DFT results

Formula & Space group & Method & Result \\
\hline
Ag₃TaS₄ & Pmn2₁ & r2SCAN shifted to the HSE06 gap & refractive index na at 589 nm 2.86; refractive index at 589 nm for light polarized along b 2.89; index of refraction along c at a wavelength of 589 nm 2.99 \\
Sr(OH)Br & C2/m & r2SCAN shifted to the HSE06 gap & index of refraction at 589 nm for light polarized 17° from the c-axis 1.70; refractive index at 589 nm for light polarized along b 1.71; n(589 nm) at 34° from the a axis 1.71 \\
FeGaCl₆ & Cm & r2SCAN+U+rVV10 shifted to the HSE06 gap & refractive index at 589 nm for light polarized along b 1.72; index of refraction at 589 nm for light polarized 57° from the c-axis 1.84; n(589 nm) at 22° from the a axis 1.91 \\
ThI₂Cl₂ & C2/m & r2SCAN+rVV10 shifted to the HSE06 gap & refractive index at 589 nm for light polarized along b 1.97; n(589 nm) at 40° from the a axis 2.04; index of refraction at 589 nm for light polarized 38° from the c-axis 2.23 \\
TlGeI₃ & Pnma & r2SCAN+rVV10 shifted to the HSE06 gap & refractive index na at 589 nm 2.98; refractive index at 589 nm for light polarized along b 3.07; index of refraction along c at a wavelength of 589 nm 3.01 \\
KPr(SeO4)2 & P21/c & r2SCAN shifted to the HSE06 gap & refractive index at 589 nm for light polarized along b 1.72; n(589 nm) at 33° from the a axis 1.74; index of refraction at 589 nm for light polarized 34° from the c-axis 1.78 \\
Fr₂MnV₂O₆Br₂ & Cmm2 & r2SCAN+U shifted to the HSE06 gap & refractive index na at 589 nm 1.87; refractive index at 589 nm for light polarized along b 1.96; index of refraction along c at a wavelength of 589 nm 1.93 \\
PbHfCl₆ & P3̄1c & r2SCAN+rVV10 shifted to the HSE06 gap & index of refraction at 589 nm for light polarized perpendicular to the c-axis 1.98; index of refraction along c at a wavelength of 589 nm 1.89 \\
GaGeBr & Cmcm & r2SCAN+rVV10 shifted to the HSE06 gap & refractive index na at 589 nm 3.92; refractive index at 589 nm for light polarized along b 2.84; index of refraction along c at a wavelength of 589 nm 2.94 \\
K2Th(AsO4)2 & P21/c & r2SCAN shifted to the HSE06 gap & refractive index na at 589 nm 1.74; refractive index at 589 nm for light polarized along b 1.76; RI (λ = 589 nm, ⊥ ab plane) 1.76 \\
Ti₃O₃N₂ & Cmc2₁ & r2SCAN shifted to the HSE06 gap & refractive index na at 589 nm 2.68; refractive index at 589 nm for light polarized along b 2.91; index of refraction along c at a wavelength of 589 nm 2.81 \\
K₅UBr₈ & I4̄ & r2SCAN+U shifted to the HSE06 gap & index of refraction at 589 nm for light polarized perpendicular to the c-axis 1.77; index of refraction along c at a wavelength of 589 nm 1.78 \\